Crystal & Space group & System & Theory & Remark & Result \\
\hline
La4RhSi3 & Pmm2 & - & r2SCAN & - & 5d orbital population per La atom (occupied states) 2.2; EF-referenced center of mass of the occupied La 5d partial DOS -1.93 eV; 4f orbital population per La atom (occupied states) 0.2; EF-referenced center of mass of the occupied La 4f partial DOS -1.59 eV; 4d orbital population per Rh atom (occupied states) 8.3; EF-referenced center of mass of the occupied Rh 4d partial DOS -2.59 eV \\
(012)-oriented AgGeON surface & Pmc2_1, no. 26 & - & r2SCAN & may be polar & E_surf 1.19 J m-2 \\
Pnma NiGe(011) on P21/c HfO2(10-1) & - & - & r2SCAN+rVV10 & this method failed a lab check: work of separation & work of separation 1.29 J m-2 \\
Ca2CoF6 & P2_1/c, no. 14 & - & r2SCAN+U & - & mean force-constant self-term for Ca 140 N/m; mean force-constant self-term for Co 243 N/m; mean force-constant self-term for F 96 N/m \\
La5Si2Te2 & Cmce, no. 64 & - & r2SCAN+rVV10 & - & average volume of lanthanum atoms by Bader partitioning 25.4 Å^3; average volume of silicon atoms by Bader partitioning 30.1 Å^3; average volume of tellurium atoms by Bader partitioning 40.8 Å^3 \\
CuAu-ordered GaAlAs2 & P-4m2 & (112) surface & r2SCAN & - & surface IP 5.40 eV \\
Ba2CrNbO6 & P6_3/mmc, no. 194 & - & r2SCAN+U & - & nearest-neighbour Nb–O distance 1.95 Å; nearest-neighbour Cr–O distance 1.96 Å; nearest-neighbour Ba–O distance 2.75 Å \\
P6/mmm YbSi2(10-11) deposited on Pm-3m ScPt3(110) & - & - & r2SCAN+rVV10 & - & work of separation 4.07 J m-2; shortest distance across the interface 2.29 Å; work function difference (YbSi2 minus ScPt3) -0.65 eV \\
CaAc2ZrO6 & P2_1/c, no. 14 & - & r2SCAN+SOC & - & valence-band spin splitting Δv 0.00 meV; valence-band linear Rashba/Dresselhaus spin-splitting coefficient 0.00 eV Å; conduction-electron spin splitting 0.00 meV; conduction band spin splitting parameter αc 0.00 eV Å \\
Hf3NiPt2Zn3 & P-62m, no. 189 & - & r2SCAN & - & real part of the dielectric function at 633 nm 3.6; imaginary part of the dielectric constant at a wavelength of 633 nm 27 \\
Ta2VTe6 & C2/m, no. 12 & - & r2SCAN+rVV10 & - & elastic constant C46 13.0 GPa \\
BaLaAu2 & Pmn2_1, no. 31 & - & r2SCAN & - & worst-axis resistivity scaling figure of merit ρ0 × λ 27.3 ×10⁻¹⁶ Ω m² \\
Li12UN6 & R-3, no. 148 & - & r2SCAN & - & average Bader charge of Li 0.85 e; average Bader charge of U 2.37 e; average Bader charge of N -2.10 e \\
P6/mmm NbB2(0001) deposited on Fdd2 Sr3P4(100) & - & - & r2SCAN+rVV10 & this method failed a lab check: work of separation & work of separation 2.68 J m-2 \\
Ag2In2Se3S & Pm, no. 6 & -1% uniaxial strain parallel to [010] & OFR2 & - & theoretical band gap 0.00 eV \\
Li2Ti3O7 & P2_1/m, no. 11 & p-type conduction & HSE06+SOC & The holes are so heavy that they may hop rather than move in bands, which the calculation assumes & maximum PF/τ at room temperature 11 ×10¹⁰ W/(m K² s) \\